When CdMgSTe in P3m1, #156 is calculated with PET-MAD-S 1.6 (machine-learned potential), the cell volume V is 116.1 Å³, the number of formula units Z is 1 and the volume per atom is 29.02 Å³. We ran SG4 on Mg$_4$Ta$_4$FeRu$_3$Ni$_4$ in P$\bar{4}$3m, #215 and found that its cell volume V (16 atoms) is 226.3 Å³ and its volume per atom is 14.15 Å³. We ran r2SCAN on Co2Ni4Pt3 in C2/m and found that its cell volume V is 225.9 Å³ and its number of formula units Z is 2. We ran r2SCAN on CsCuHfTe$_2$Se in Cmcm, #63 and found that its cell volume V (Z = 4) is 726.0 Å³ and its volume per atom is 30.25 Å³. We ran r2SCAN+rVV10 on NaPbI3 in R3c and found that its cell volume V (hexagonal axes) is 1202 Å³ and its number of formula units Z is 6. We ran PBE on Pd2Ni2SiGe3 in Pm and found that its cell volume V is 118.6 Å³ and its number of formula units Z is 1. We ran WC on face-centered cubic nickel and found that its cell volume V is 41.92 Å³ and its number of atoms in the cell is 4. When HfThI$_8$ in I$\bar{4}$m2, #119 is calculated with PET-MAD-S 1.6 (machine-learned potential), the cell volume V is 776.9 Å³ and the number of formula units Z is 2. When Ag$_4$CuPdIn$_2$ in Pmm2, #25 is calculated with SevenNet-0 (machine-learned potential), the cell volume V is 141.8 Å³ and the number of atoms in the cell is 8. When LuHgF$_5$ in C2/c, #15 is calculated with PBE0, the cell volume V (28 atoms) is 501.8 Å³. We ran HSE06 on MnNiF$_6$ in R$\bar{3}$, #148 and found that its cell volume V (hexagonal axes, Z = 3) is 292.5 Å³. When ilmenite-type MnSnO3 in R-3 is calculated with rigid-ion Morse (force field), the cell volume V (hexagonal axes) is 364.8 Å³, the number of atoms in the cell is 30 and the volume per atom is 12.16 Å³. We ran PBEsol on MgZn$_4$Se$_3$Te$_2$ in R3m, #160 and found that its cell volume V (hexagonal axes) is 760.4 Å³, its number of formula units Z is 3 and its volume per atom is 25.35 Å³. We ran r2SCAN on MgSn2F6 in Fdd2 and found that its cell volume V is 1519 Å³, its number of atoms in the cell is 72 and its volume per atom is 21.10 Å³. We ran PBEsol on BaAlGe in P-6m2 and found that its cell volume V is 82.45 Å³, its number of formula units Z is 1 and its volume per atom is 27.48 Å³. We ran r2SCAN on Be$_8$GeSi$_2$As$_2$Se$_7$ in P$\bar{4}$m2, #115 and found that its cell volume V is 360.0 Å³ and its number of atoms in the cell is 20. We ran r2SCAN+SOC on TiRh$_3$ in Pm$\bar{3}$m, #221 and found that its cell volume V (Z = 1) is 55.81 Å³. When magnesium telluride in C2/m, #12 is calculated with HSE06+D3(BJ), the cell volume V is 244.6 Å³ and the number of formula units Z is 4. We ran PBEsol on CuMg3Zn2 in Amm2 and found that its cell volume V is 210.2 Å³ and its number of formula units Z is 2. We ran r2SCAN on SrMg$_4$Ge$_3$ in P4/mmm, #123 and found that its cell volume V is 180.7 Å³ and its number of formula units Z is 1. We ran r2SCAN on gallium vanadate in P2/c, #13 and found that its cell volume V (12 atoms) is 115.4 Å³ and its volume per atom is 9.620 Å³. We ran PBEsol on In3Ga2P2Bi3 in C2 and found that its cell volume V (20 atoms) is 596.8 Å³. When indium monosulfide in Fm$\bar{3}$m, #225 is calculated with r2SCAN+D3(BJ)-ATM+SOC, the cell volume V (Z = 4) is 176.4 Å³ and the volume per atom is 22.05 Å³. When TlPmGeCl$_6$ in P$\bar{3}$1c, #163 is calculated with r2SCAN+rVV10, the cell volume V (Z = 2) is 560.3 Å³.